Computed values

When CdInAsS in R3m is calculated with DFT-HSE06, the complexity factor of the holes in HSE06 is 1.6, the hole mass in HSE06, in the lightest direction is 0.18 mₑ, the hole mass in HSE06, in the heaviest direction is 2.87 mₑ, the least vertical distance from the holes' band to the next, near its edge, in HSE06 is 0.22 eV, the assured complexity factor of the holes in HSE06 is 1.6 and the assured density-of-states mass of the holes in HSE06 is 0.36 mₑ.